Calculations on LiYPCl (space group #160) with r2SCAN+rVV10 yield a cell volume V (hexagonal axes) of 264.8 Å³, a number of atoms in the cell of 12 and a volume per atom of 22.06 Å³.
Calculations on SrHOCl (space group #186) with HSE06 hybrid DFT yield a cell volume V (8 atoms) of 150.3 Å³.
Calculations on Ag4BC (space group P4/mmm) with vdW-DF-cx yield a conventional cell volume of 85.60 Å³ and a number of atoms in the cell of 6.
Calculations on In2SeS (space group R3m) with DFT-LDA yield a unit cell volume (hexagonal axes) of 313.4 Å³ and a number of atoms in the cell of 12.